With r2SCAN+rVV10, we obtain for SnTeSe4 (space group C2/m) a hole effective mass along the b axis of 0.32 mₑ, a hole effective mass at 8° from the normal to the bc plane of 0.76 mₑ and a hole mass 8° off the c-axis of 0.84 mₑ.